r2SCAN+U gives Sr₃CoPdO₅ in C2/c a calculated density of 5.85 g/cc and a decomposition energy ΔE_d (compound minus competing phases) of -2 meV/atom. DFT (PBEsol) gives HfSiC₂ in P6₃mc a calculated density of 7.347 g/cc, an average distance from each atom to its closest neighbor of 1.968 Å, an a-axis lattice constant of 3.287 Å, a unit-cell edge length c of 11.14 Å and a mean bond length at the Hf site for 4-fold coordination of 2.127 Å. DFT (PBE) predicts that Pb₂TeS in R3̄m has a calculated density of 7.68 g/cc, a decomposition energy ΔE_d (compound minus competing phases) of 23 meV/atom and an atomisation energy per atom of 3.30 eV/atom. r2SCAN+D4 gives AuHS in C2/m a calculated density of 6.77 g/cc and a decomposition energy ΔE_d (compound minus competing phases) of 26 meV/atom. DFT (r2SCAN) predicts that La2Fe2S5 in Cmc21 has a calculated density of 4.90 g/cc, a decomposition energy ΔE_d (compound minus competing phases) of 23 meV/atom and an atomisation energy per atom of 5.17 eV/atom. Experimentally, it has a density of 4.76 g/cm³ (directly measured density). DFT (PBEsol) gives Rh₃Tl₂Pb in P6/mmm a calculated density of 12.57 g/cc and a density of states at the Fermi energy of 0.51 per eV per atom. r2SCAN+rVV10 gives MgV4O6 in C2/m a calculated density of 4.94 g/cc, an atomisation energy per atom of 6.13 eV/atom and a density of states at the Fermi energy of 0.27 per eV per atom. r2SCAN+rVV10 gives Na₃Mn₂OsH₉ in R32 a calculated density of 3.75 g/cc and an atomisation energy per atom of 2.87 eV/atom. DFT (r2SCAN) predicts that Ba2CdAs2 in Pmmn has a calculated density of 5.42 g/cc, a decomposition energy ΔE_d (compound minus competing phases) of 34 meV/atom and an atomisation energy per atom of 3.30 eV/atom. DFT (r2SCAN) predicts that Os4Al13 in C2/m has a calculated density of 7.11 g/cc, an atomisation energy per atom of 5.16 eV/atom and a density of states at the Fermi energy of 0.27 per eV per atom. r2SCAN+U gives NiReF₆ in Pn3̄ a calculated density of 5.53 g/cc and a decomposition energy ΔE_d (compound minus competing phases) of 14 meV/atom. DFT (PBE) predicts that YAu₂ in Imma (no spin) has a calculated density of 12.14 g/cc, an atomisation energy per atom of 4.21 eV/atom and a density of states at the Fermi energy of 0.57 per eV per atom. r2SCAN+rVV10 predicts that Sc₂RhBr₂ in I4/mmm has a calculated density of 5.54 g/cc, an atomisation energy per atom of 4.70 eV/atom and a density of states at the Fermi energy of 0.632 per eV per atom. r2SCAN+U predicts that Gd₂CuCoO₆ in R3̄ has a calculated density of 8.26 g/cc and a decomposition energy ΔE_d (compound minus competing phases) of 45 meV/atom. r2SCAN+rVV10 predicts that CaMn₂N₂ in P3̄m1 has a calculated density of 4.74 g/cc and an atomisation energy per atom of 4.53 eV/atom. DFT (PBE) predicts that CsCrS₂ in R3̄m has a calculated density of 4.44 g/cc, a decomposition energy ΔE_d (compound minus competing phases) of 42 meV/atom and an atomisation energy per atom of 3.59 eV/atom. DFT (r2SCAN) gives LiTi₂SbO₆ in R3 a calculated density of 4.63 g/cc and an atomisation energy per atom of 5.67 eV/atom. DFT (r2SCAN) predicts that Os₃As₂P₄ in P2/m has a calculated density of 10.03 g/cc, a decomposition energy ΔE_d (compound minus competing phases) of 12 meV/atom and an atomisation energy per atom of 5.34 eV/atom. DFT (r2SCAN) predicts that Ba₃Y₄O₉ in R32 has a calculated density of 5.55 g/cc, a decomposition energy ΔE_d (compound minus competing phases) of 24 meV/atom and an atomisation energy per atom of 6.47 eV/atom. DFT (r2SCAN) gives ErOsSi in P6̄2m a calculated density of 12.55 g/cc, a decomposition energy ΔE_d (compound minus competing phases) of 49 meV/atom and a density of states at the Fermi energy of 0.28 per eV per atom. DFT (r2SCAN) predicts that Li₄MnOBr₄ in P3m1 has a calculated density of 3.71 g/cc, a decomposition energy ΔE_d (compound minus competing phases) of 76 meV/atom and an atomisation energy per atom of 3.47 eV/atom. DFT (r2SCAN) predicts that barium disilicide in R3̄m has a calculated density of 3.90 g/cc, a decomposition energy ΔE_d (compound minus competing phases) of 167 meV/atom, an atomisation energy per atom of 4.08 eV/atom and a density of states at the Fermi energy of 0.29 per eV per atom. As measured, BaSi2 (orthorhombic BaSi2 type, Pnma) has a density of 3.54 g/cm³. DFT (r2SCAN) predicts that kravtsovite (PdAg₂S) has a calculated density of 8.47 g/cc, a decomposition energy ΔE_d (compound minus competing phases) of 38 meV/atom, an atomisation energy per atom of 3.39 eV/atom and a density of states at the Fermi energy of 0.10 per eV per atom. DFT (r2SCAN) predicts that LiSc₂BCl₂ in P3̄m1 has a calculated density of 2.85 g/cc and an atomisation energy per atom of 4.51 eV/atom.